First-principles data

Within HSE06 fit to orders, Monte Carlo, CrCaSb (#129) (couplings: orders-hse06, transition: Néel, kelvin: 300) (remark: classical, and 658 K with the quantum factor) is found to have a Néel temperature by the fit to orders in HSE06 of 467 K.